- monoclinic Sc2Hf3Zr (C2/c, monoclinic): r²SCAN worst-axis ρ0λ 20.1 ×10⁻¹⁶ Ω m²
- orthorhombic Fe3Co5 (Cmmm, orthorhombic): r²SCAN worst-axis ρ0λ 8.15 ×10⁻¹⁶ Ω m², current spin polarization 65 %
- orthorhombic YReB4 (Pbam, orthorhombic): r²SCAN worst-axis ρ0λ 45.8 ×10⁻¹⁶ Ω m²
- BaLaMg17 (R3m): r²SCAN worst-axis ρ0λ 27.7 ×10⁻¹⁶ Ω m²
- orthorhombic Dy5Ni2In4 (Pbam, orthorhombic): r²SCAN worst-axis ρ0λ 46.2 ×10⁻¹⁶ Ω m²
- orthorhombic Zn3In (Cmcm, orthorhombic): r²SCAN worst-axis ρ0λ 13.8 ×10⁻¹⁶ Ω m²
- tetragonal Mg6AuSn (P4/mmm, tetragonal): r²SCAN worst-axis ρ0λ 12.5 ×10⁻¹⁶ Ω m²
- orthorhombic Ta3FeRu4 (Pmmm, orthorhombic): r²SCAN worst-axis ρ0λ 47.4 ×10⁻¹⁶ Ω m²
- tetragonal Ni5InAl4 (P4/mmm, tetragonal): r²SCAN worst-axis ρ0λ 9.92 ×10⁻¹⁶ Ω m²
- monoclinic La3Cu7Si4 (C2/m, monoclinic): r²SCAN worst-axis ρ0λ 47.4 ×10⁻¹⁶ Ω m²
- tetragonal Rh5Ir (P4/mmm, tetragonal): r²SCAN worst-axis ρ0λ 4.32 ×10⁻¹⁶ Ω m²
- monoclinic TiTa2Nb6 (C2/m, monoclinic): r²SCAN worst-axis ρ0λ 7.66 ×10⁻¹⁶ Ω m²